First-principles data

Compound & Space group & Theory & Result \\
\hline
ZrCdGa2 & P4/mmm & PBEsol & unit-cell volume 71.17 Å³; number of formula units Z 1; volume per atom 17.79 Å³ \\
ZnSnO$_2$ & #99 & PBE+D3(BJ) & volume of the conventional unit cell (4 atoms) 67.11 Å³ \\